## NiSi(212)/Si(001), O interstitial at the interface, 0.56×10¹⁴ per cm²
DFT (r2SCAN) results
remark: another sort of site lies lower; the contact is strongly strained; an idealized interface; this method failed its lab check
ΔE_seg (bulk Si → interface): -0.82 eV
E_seg (relative to bulk NiSi): -3.19 eV

## substitutional Ga on Ge or Si sites at the Ge/Si0.25Ge0.75(001) interface, 1.59×10¹⁴ per cm²
DFT (r2SCAN) results
remark: the alloy is an ordered stand-in
E_seg (relative to bulk Si0.25Ge0.75): -0.11 eV
ΔE_seg (bulk Ge → interface): 0.03 eV
dopant energy in bulk Ge relative to bulk Si0.25Ge0.75: -0.14 eV

## Sn substituting for Si at the TiSi(010)/Si(110) interface, 1.59×10¹⁴ per cm²
DFT (r2SCAN) results
remark: the contact is strongly strained; an idealized interface; this method failed its lab check
ΔE_seg (bulk Si → interface): -0.73 eV
E_seg (relative to bulk TiSi): -2.30 eV
transfer energy from bulk Si to bulk TiSi: 1.57 eV

## Ga in place of Si at the interface of NiSi(101) on Si(111), 1.95×10¹⁴ per cm²
DFT (r2SCAN) results
remark: an idealized interface; this method failed its lab check
ΔE_seg (bulk Si → interface): -0.98 eV
E_seg (relative to bulk NiSi): -0.40 eV
transfer energy from bulk Si to bulk NiSi: -0.58 eV
n-type SBH modulation by the interfacial dopant, relative to the undoped contact: 0.11 eV